DFT results

Compound & Space group & Theory & Result \\
\hline
BaLa$_{2}$WO$_{7}$ & P2$_{1}$/c & r2SCAN & rms displacement at 298 K (Ba, a) 0.086 Å; rms displacement at 298 K (Ba, b) 0.095 Å; rms displacement at 298 K (Ba, c) 0.085 Å; rms displacement at 298 K (La, a) 0.076 Å; rms displacement at 298 K (La, b) 0.071 Å; rms displacement at 298 K (La, c) 0.071 Å \\
FrCrTe2 & R3m & r2SCAN+rVV10 & nearest neighbours (Cr–Te) 2.79 Å; nearest neighbours (Fr–Te) 3.79 Å \\